Simulation summary

When monoclinic BiO<sub>2</sub> (dibismuth tetroxide) (P2<sub>1</sub>) is calculated with r2SCAN, the density is 9.04 g/cm³, the energy above competing phases is 58 meV/atom and the cohesive energy is 3.70 eV/atom.
We ran rev-vdW-DF2 on monoclinic Cd₂Sn₂TeSSe₂ (Cm) and found that its density is 5.984 g/cm³, its mean distance to the nearest neighbour is 2.776 Å, its lattice constant a is 14.92 Å, its lattice constant b is 4.089 Å, its lattice constant c is 8.204 Å and its β of the conventional cell is 120.1 °.